{"formula": "InCoO3", "sg": "Cmcm", "xc": "r²SCAN", "shear modulus of elasticity [GPa]": 72, "Young's modulus of elasticity [GPa]": 190}
{"formula": "MnAl5", "sg": "P-62m", "xc": "r²SCAN", "largest site-resolved magnetic moment [Bohr magnetons]": 2.89, "net magnetization [T]": 0.00, "Fermi-level spin polarization magnitude [%]": 0.00, "energetic preference for ferromagnetism over the lowest-lying alternative ordering [meV per magnetic atom]": -199}
{"formula": "amorphous SiO2", "case": "interstitial Mg, mean over sites", "xc": "HSE06", "remark": "this method missed its lab check; a learned potential made the glass; HSE06 spreads holes too much in silica", "vertical transition level (0 → +1) relative to the valence band maximum [eV]": 2.99, "vertical charge transition level below the CBM, charge 0 to +1 [eV]": 4.52}
{"formula": "Rb2UO2Cl4·2H2O", "sg": "P-1", "xc": "r²SCAN", "energy above the hull (EAH) [meV/atom]": 0.0, "cohesive energy per atom [eV atom⁻¹]": 4.12, "theoretical density [g cm⁻³]": 3.44, "formation energy E_f calculated with spin–orbit coupling (SOC) [eV atom⁻¹]": -1.935}
{"formula": "YLa2Se4", "sg": "Cmcm", "xc": "r2SCAN+rVV10", "interband imaginary permittivity ε″ at 0.5 eV": 13, "interband imaginary permittivity ε″ at 0.75 eV": 6.9, "interband imaginary permittivity ε″ at 1 eV": 4.1, "interband imaginary permittivity ε″ at 1.25 eV": 1.5, "interband imaginary permittivity ε″ at 1.5 eV": 1.3, "interband imaginary permittivity ε″ at 2 eV": 1.4}
{"formula": "chalcopyrite silver aluminum selenide", "sg": "I-42d", "experimental value": "band gap 2.55 eV (chalcopyrite)", "xc": "GW (G₀W₀@HSE06)", "computed smallest direct gap [eV]": 2.759}
{"formula": "IrGe2", "sg": "C2/m", "xc": "r²SCAN", "shear modulus of elasticity [GPa]": 77.7, "Young's modulus of elasticity [GPa]": 201, "Poisson ratio": 0.29, "theoretical density [g cm⁻³]": 11.4, "hydrostatic bulk modulus [GPa]": 160, "universal anisotropy factor AU": 0.60}
{"formula": "C11H16Cl2N2O2Zn", "sg": "P-1", "xc": "r2SCAN+rVV10", "volume per atom [Å³/atom]": 9}